Calculated properties

Te5Se (space group P2/c) | r2SCAN | total magnetic moment 0.00 μB/formula unit
Ta4Rh3Co9 intermetallic (space group P-6m2) | PBE | total magnetic moment 0.00 μB/formula unit
LuCuTeSe (space group P2_1/m) | r2SCAN | total magnetic moment 0.00 μB/formula unit
RhPt2As4P2 (space group Pbca) | r2SCAN | total magnetic moment 0.00 μB/formula unit
cesium rubidium cobalt arsenide (CsRbCoAs2) (space group Cmcm) | PBE (remark: another spin order may be lower) | total magnetic moment 1.04 μB/formula unit
sodium tin oxide (Na4SnO3) (space group P-1) | PBE | total magnetic moment 0.00 μB/formula unit
AlVSi2O8 (space group C2) | r2SCAN+U | total magnetic moment 0.00 μB/formula unit
CsPd2Bi2 intermetallic (space group I4/mmm) | r2SCAN | total magnetic moment 0.00 μB/formula unit
Cu4GeO4 (space group I4_1/a) | r2SCAN+U | total magnetic moment 0.00 μB/formula unit
ZrWFe2 intermetallic (space group P4/mmm) | HSE06 (remark: another spin order may be lower) | total magnetic moment 3.34 μB/formula unit
beryllium hydride (BeH2) (space group Cmce) | r2SCAN | total magnetic moment 0.00 μB/formula unit
lithium cobalt chloride (LiCoCl4) (space group P2/c) | r2SCAN+rVV10 | total magnetic moment 0.00 μB/formula unit
iron phosphide (Fe2P) (space group Pnma) | HSE06 | total magnetic moment 3.08 μB/formula unit
CaRhZn3 intermetallic (space group P4/nmm) | r2SCAN | total magnetic moment 0.00 μB/formula unit
NdGa3 intermetallic (space group P6_3/mmc) | r2SCAN (remark: 4f moments left out) | total magnetic moment 0.00 μB/formula unit
Ni11CuB12 (space group Cm) | r2SCAN | total magnetic moment 0.00 μB/formula unit
Hg3TeSe2 (space group Cc) | r2SCAN+rVV10 | total magnetic moment 0.00 μB/formula unit
strontium niobium oxide (SrNb8O14) (space group Pbam) | r2SCAN | total magnetic moment 0.00 μB/formula unit
magnesium cadmium selenide (MgCdSe2) (space group Pmn2_1) | r2SCAN+rVV10 | total magnetic moment 0.00 μB/formula unit
lithium uranium bromide (Li2UBr6) (space group P-31c) | r2SCAN+rVV10 | total magnetic moment 2.00 μB/formula unit
cobalt nickel cadmium nitride (Co2NiCdN) (space group P4/mmm) | LDA (remark: another spin order may be lower) | total magnetic moment 1.99 μB/formula unit
rhodium germanide (Rh5Ge3) (space group Pbam) | r2SCAN | total magnetic moment 0.00 μB/formula unit
EuCu6HfSb6F42 (space group R-3) | r2SCAN (remark: the magnetic order is undecided) | total magnetic moment 6.78 μB/formula unit
thallium manganese selenide (Tl2Mn3Se4) (space group C222) | r2SCAN+rVV10 | total magnetic moment 5.00 μB/formula unit
NiGeSb (space group Pca2_1) | r2SCAN | total magnetic moment 0.00 μB/formula unit
LiPO3 (space group Pbcn) | r2SCAN | total magnetic moment 0.00 μB/formula unit
La4O4S3 (space group Amm2) | r2SCAN+rVV10 | total magnetic moment 0.00 μB/formula unit
calcium titanium sulfide (CaTi2S4) (space group P-1) | r2SCAN | total magnetic moment 0.00 μB/formula unit
potassium thallium lanthanum selenide (K2TlLa3Se6) (space group C2/m) | r2SCAN+rVV10 | total magnetic moment 0.00 μB/formula unit
NaPdSn (space group Pnma) | r2SCAN | total magnetic moment 0.00 μB/formula unit
RhPt12Sn3 intermetallic (space group P4/mmm) | r2SCAN | total magnetic moment 3.4 μB/formula unit
Sc2NiAg (space group P4/mmm) | r2SCAN | total magnetic moment 0.00 μB/formula unit